{"formula": "lithium ozonide", "sg": "#63", "xc": "r²SCAN", "unit cell volume (16 atoms) [Å³]": 154.9}
{"formula": "Rh2MnZr", "sg": "#123", "xc": "PET-OMat-S (machine-learned potential)", "unit cell volume [Å³]": 63.77, "number of formula units Z": 1, "volume per atom [Å³]": 15.94}
{"formula": "C4H6Cl10Ge4", "sg": "#2", "xc": "HSE06+D3", "unit cell volume (24 atoms) [Å³]": 496.9}
{"formula": "L12 Pd3Fe", "xc": "EAM (force field)", "unit cell volume (Z = 1) [Å³]": 56.13}